First-principles data

NiPS₃ (R3̄, #148); r2SCAN+rVV10; cell volume V (hexagonal axes, 30 atoms) 555.6 Å³
BiSc3S6 (P21/m); r²SCAN; cell volume V (20 atoms) 420.0 Å³; volume per atom 21.00 Å³
Sn₇CrO₁₆ (R3̄, #148); r2SCANh; cell volume V (hexagonal axes) 766.8 Å³; number of formula units Z 3; volume per atom 10.65 Å³
CoW₅Nb₄ (P4/mmm, #123); PET-OMat-S (machine-learned potential); cell volume V 164.4 Å³; number of formula units Z 1
PdBr₂ (C2/c, #15); rev-vdW-DF2; cell volume V (Z = 4) 327.5 Å³
Al₃Pt₂Nb (P4/mmm, #123); PET-OMAD-S (machine-learned potential); cell volume V (Z = 1) 89.83 Å³; volume per atom 14.97 Å³
LaTiTaO6 (P312); GGA-PBE; cell volume V (9 atoms) 124.0 Å³
Th₂LaSbO₄ (P4/mmm, #123); r²SCAN; cell volume V (8 atoms) 151.8 Å³; volume per atom 18.97 Å³
ZnSn₄Te₅ (I4/mmm, #139); PET-OMAD-S (machine-learned potential); cell volume V (20 atoms) 586.6 Å³; volume per atom 29.33 Å³
InB₃N₄ (Amm2, #38); GGA-PBEsol; cell volume V (Z = 2) 153.9 Å³
CuAu-ordered AlCuSe₂; rVV10; cell volume V 87.50 Å³; number of formula units Z 1
Ga₄P₃Sb (Amm2, #38); WC; cell volume V 360.0 Å³; number of atoms in the cell 16
Zr₄C₃O (R3̄m, #166); r2SCAN+D3(BJ)-ATM; cell volume V (hexagonal axes) 307.8 Å³; number of atoms in the cell 24
Zr₃O (R3̄c, #167); r2SCAN+SOC; cell volume V (hexagonal axes, 24 atoms) 431.8 Å³; volume per atom 17.99 Å³
Cu2PS4 (I-42m); HSE (remark: doubtful: it relaxed to a cell whose proportions differ from the given one's by over 8%); cell volume V 279.8 Å³; number of formula units Z 2; volume per atom 19.99 Å³
Sn4Ge6S2TeSe7 (Pm); MACE-MPA-0 (machine-learned potential) (remark: doubtful: it relaxed to a cell whose proportions differ from the given one's by over 8%); cell volume V 552.1 Å³; number of formula units Z 1